r2SCAN meta-GGA gives Pt2GaBi (P21/m) a plasma frequency of 5.39 eV, a rms Fermi velocity of 7.17 ×10⁵ m/s, a resistivity times mean free path of 13.1 ×10⁻¹⁶ Ω m², a lowest plasma frequency of 4.44 eV, a highest plasma frequency of 6.19 eV and a resistivity times mean free path along best axis of 10.4 ×10⁻¹⁶ Ω m².